Calculated properties

We ran r2SCAN on Hf2ON2 (P1) and found that its effective mass of holes in the [101] direction is 1.3 m₀, its hole mass 4° off [110] is 1.6 m₀ and its hole mass 4° off [011] is 6.1 m₀.
When TiP2S6 (Fdd2) is calculated with r²SCAN+rVV10, the hole eff. mass (c direction) is 1.6 m₀, the hole mass along the a-axis is 2.0 m₀ and the hole eff. mass (b direction) is 2.4 m₀.